Simulation summary

## Ca3Pt2Ge3 (Cmcm)
r2SCAN results
unit cell volume (32 atoms): 673.3 Å³
volume per atom: 21.04 Å³

## YRh4Zn8 (I4/mmm, tetragonal)
r2SCAN results
conventional cell volume (Z = 2): 398.1 Å³
volume per atom: 15.31 Å³

## Mg2PCl (R3m, rhombohedral)
PBE+D3(BJ) results
unit-cell volume (hexagonal axes, 12 atoms): 292.7 Å³

## ZrCuGa2 (P4/nmm, tetragonal)
mBEEF results
conventional cell volume (Z = 2): 130.8 Å³

## LaV2 (P6/mmm, hexagonal)
PBEsol+U results
remark: not the ground state; doubtful
unit-cell volume: 59.50 Å³
number of formula units Z: 1

## wurtzite-derived Zn2PN3
revTPSS results
cell volume (24 atoms): 253.0 Å³

## Ga3Ge2 (C2/m, monoclinic)
r2SCAN results
unit cell volume: 3339 Å³
number of atoms in the cell: 160
volume per atom: 20.87 Å³

## rutile-type cobalt(II) fluoride
r²SCAN0 results
cell volume (6 atoms): 68.94 Å³